First-principles data

trigonal Li₂MnBr₆ (space group P3̄1m, trigonal) by r2SCAN+U+rVV10 → average spin moment per Mn atom including induced moments 3 μ_B
monoclinic CaW(PO₄)₂ (space group C2/m, monoclinic) by r2SCAN+U → average spin moment per W atom including induced moments 2 μ_B
Mg14FeVO16 (space group P4/mmm) by r²SCAN → average spin moment per Fe atom including induced moments 3.94 μ_B, average spin moment per V atom including induced moments 2.96 μ_B
monoclinic Ag₂TiV₂S₆ (space group C2/m, monoclinic) by r²SCAN → average spin moment per V atom including induced moments 2 μ_B
rhombohedral PdHfF₆ (space group R3̄, rhombohedral) by r²SCAN → average spin moment per Pd atom including induced moments 2 μ_B
tetragonal YFe₂Al₂C (space group P4/mmm, tetragonal) by r²SCAN → average spin moment per Fe atom including induced moments 1.72 μ_B
triclinic MgMnP₂O₇ (space group P1̄, triclinic) by r2SCAN+U → average spin moment per Mn atom including induced moments 5 μ_B
monoclinic BiMnCl₆ (space group C2, monoclinic) by r2SCAN+U+rVV10 → average spin moment per Mn atom including induced moments 4 μ_B
monoclinic RaCr(AsO₄)₂ (space group C2/m, monoclinic) by r2SCAN+U → average spin moment per Cr atom including induced moments 2 μ_B
orthorhombic Sr₂YGaCr₂O₇ (space group Ima2, orthorhombic) by r²SCAN → average spin moment per Cr atom including induced moments 3.48 μ_B
trigonal Cs₃AgMn₂Cl₉ (space group P3̄m1, trigonal) by r²SCAN → average spin moment per Mn atom including induced moments 4.49 μ_B
rhombohedral Mg₂Cr₃TiS₈ (space group R3̄m, rhombohedral) by r²SCAN → average spin moment per Cr atom including induced moments 3 μ_B, average spin moment per Ti atom including induced moments 1 μ_B